Simulation summary

## K2Pt(IO3)6 (R-3)
r2SCAN results
elastic shear modulus: 21.9 GPa
Young's modulus (Y): 52.4 GPa
lateral contraction ratio ν: 0.20
mass density: 5.28 g/cm³
K: 28.6 GPa
elastic anisotropy index Aᵁ: 0.35